Calculated properties

tetragonal BaCaSn [P4/nmm, no. 129] by PET-OMat-S (machine-learned potential) -> volume of the unit cell (6 atoms) 236.5 Å³, volume per atom 39.42 Å³
Cu3AsS4 [I-42m] by HSEsol -> volume of the unit cell 283.8 Å³, number of formula units Z 2, volume per atom 17.74 Å³